Task: estimate the r²SCAN and HSE06 result for AgCrO6Te in Cc (remark: signs depend on the cell's orientation).
Answer: piezoelectric stress coefficient e31 0.17 C m⁻², piezoelectric stress coefficient e32 -0.20 C m⁻², piezoelectric stress coefficient e33 0.47 C m⁻² and piezoelectric stress coefficient e35 0.23 C m⁻²